{"compound": "tetragonal intermetallic Ba2MgAg4Sn3", "space_group": "P-4m2", "system": "119Sn nuclear gamma resonance (NGR) spectrum", "method": "r2SCAN", "mean isomer shift against CaSnO3 or SnO2 [mm/s]": 1.96}
{"compound": "tetragonal intermetallic Ba2NiPt3Sn4", "space_group": "P-4m2", "system": "119Sn nuclear gamma resonance (NGR) spectrum", "method": "r2SCAN", "mean isomer shift against CaSnO3 or SnO2 [mm/s]": 1.82}
{"compound": "tetragonal intermetallic Y2Pd4ZnSn3", "space_group": "P-4m2", "system": "119Sn nuclear gamma resonance (NGR) spectrum", "method": "r2SCAN", "mean isomer shift against CaSnO3 or SnO2 [mm/s]": 1.63}